{"compound": "Cu2SnTe4", "space_group": "I-42m", "method": "r2SCAN+rVV10", "reflectance trough wavelength [nm]": 580, "reflectance at the dip [%]": 20}